Simulation summary

In the lab, CaB4O7 (P21/c) shows a formation enthalpy of -3340.9 kJ/mol (298 K). When CaB4O7 (P21/c) is calculated with SCAN, the enthalpy of formation is -2.83 eV atom⁻¹.

When C₈H₄K₂O₄ (P2₁/c, #14) is calculated with r2SCAN+rVV10, the conduction-band effective mass is 6.90 mₑ.

We ran r2SCAN+U on VTaCa₂O₆ (P1̄, #2) and found that its me* (DOS) is 2.2 mₑ, its Nc at 300 K is 8.3e+19 cm^-3, its energy separation to the next conduction band of the same spin is 0.83 eV, its mh* is 8.1 mₑ, its density of states effective mass of holes is 12 mₑ and its effective density of states for holes at T = 300 K is 1e+21 cm^-3.

We ran r2SCAN on InLa₄N (Cmcm, #63) and found that its enthalpy of formation is -0.77 eV atom⁻¹.

When Lu2Ge2O7 (P41212) is calculated with r2SCAN, the electron polaron coupling constant α is 1.85, the polaronic binding energy of a conduction electron is 118 meV, the electron effective mass including polaronic renormalisation is 0.59 mₑ, the dimensionless Fröhlich hole–phonon coupling constant is 7.92 and the effective longitudinal optical phonon frequency is 62 meV.

When AuIrTi (Cmcm, #63) is calculated with r2SCAN, the ⟨ε2^inter⟩ (800–2500 nm) is 25.

We ran r2SCAN+rVV10 on a cubic YSe(100)/cubic InSb(100) stack (remark: this method failed a lab check: work of separation) and found that its work of separation per unit area is 0.92 J m⁻².

We ran r2SCAN+rVV10 on ordered BaTe₀.₇₅S₀.₂₅ (P2/c, #13) and found that its electric field gradient (EFG) Vzz at sulfur nuclei is -0.40 ×10²¹ V/m², its S quadrupolar asymmetry parameter ηQ is 0.36, its S quadrupolar coupling constant CQ (absolute value) is 0.663 MHz and its highest S NQR frequency is 0.339 MHz.